Simulation summary

TiSnPtSe6 (space group P312) / optB88-vdW / unit-cell volume: 225.1 Å³ / number of atoms in the cell: 9
BaCd3Sn2O8 (space group Pm) / DFT-PBEsol / unit-cell volume (14 atoms): 190.4 Å³
PdNi6AgIn4 (space group Pmm2) / DFT-r2SCAN / volume of the conventional unit cell (12 atoms): 196.3 Å³
TaNb3 (space group Fm-3m) / DFT-PBE / cell volume V (16 atoms): 290.1 Å³
CaMgGe4O10 (space group P1) / MACE-MPA-0 (machine-learned potential) / cell volume: 182.4 Å³ / number of formula units Z: 1
MoF5 (space group C2/m) / B3LYP (remark: it relaxed far from the starting structure) / volume of the unit cell: 1519 Å³ / number of atoms in the cell: 48
GaAlH6 (space group R-3) / DFT-r2SCAN / unit cell volume (hexagonal axes): 204.5 Å³ / number of formula units Z: 3 / volume per atom: 8.520 Å³
Hf4GaC2 (space group Cmcm) / DFT-r2SCAN / cell volume V (Z = 4): 439.3 Å³ / volume per atom: 15.69 Å³